[r2SCAN] LaAu4In2 (I4/mmm): interband ε2 (0.5 eV) = 58, interband ε2 (0.75 eV) = 53, interband ε2 (1 eV) = 37, interband ε2 (1.25 eV) = 41, interband ε2 (1.5 eV) = 36, interband ε2 (2 eV) = 27
[r2SCAN] Ba2Pd2Zn (Immm): interband ε2 (0.5 eV) = 31, interband ε2 (0.75 eV) = 28, interband ε2 (1 eV) = 22, interband ε2 (1.25 eV) = 19, interband ε2 (1.5 eV) = 13, interband ε2 (2 eV) = 11
[r2SCAN] HfTi5C5 (C2/m): interband ε2 (0.5 eV) = 35, interband ε2 (0.75 eV) = 23, interband ε2 (1 eV) = 25, interband ε2 (1.25 eV) = 23, interband ε2 (1.5 eV) = 25, interband ε2 (2 eV) = 16
[r2SCAN] MgNi2In (P4/mmm): interband ε2 (0.5 eV) = 34, interband ε2 (0.75 eV) = 13, interband ε2 (1 eV) = 12, interband ε2 (1.25 eV) = 13, interband ε2 (1.5 eV) = 13, interband ε2 (2 eV) = 9.5